Simulation summary

According to DFT (PBEsol), CuAgB2Se4 (P-1) (remark: doubtful: the cell and its end members may not have kept one structure) has an E_mix (ref. CuBSe2 and AgBSe2, both C2/m) of 1.810 meV per atom.